First-principles data

compound  space group  case  theory  density ρ [g cm⁻³]  mean NN distance [angstrom]  a [angstrom]  cell length c [angstrom]  average distance from Ga to its 12 nearest neighbors [angstrom]  average distance from Al to its 12 nearest neighbors [angstrom]
MnCo2Al2Ga2  P4mm, tetragonal  1 + 1 superlattice  PBEsol  6.726  2.426  3.986  5.692  2.644  2.649